DFT results

Crystal; Symmetry; Functional; Volume per atom [Å³/atom]
C1 Hf1 In1 Ti2; P4/mmm, No. 123; DFT (r2SCAN); 16.3